{"compound": "amorphous In18Se82", "method": "r2SCAN with HSE06's shift", "remark": "a learned potential made the glass", "real part of the refractive index at 1550 nm": 2.826}
{"compound": "amorphous Sb50S50", "method": "r2SCAN with HSE06's shift", "remark": "a learned potential made the glass", "real part of the refractive index at 1550 nm": 3.255}
{"compound": "amorphous Ge24Se29Te27S20", "method": "r2SCAN with HSE06's shift", "remark": "a learned potential made the glass", "real part of the refractive index at 1550 nm": 2.792}
{"compound": "amorphous indium-antimony-sulfur (14 at.% In, 34 at.% Sb and 52 at.% S)", "method": "r2SCAN with HSE06's shift", "remark": "a learned potential made the glass", "real part of the refractive index at 1550 nm": 3.565}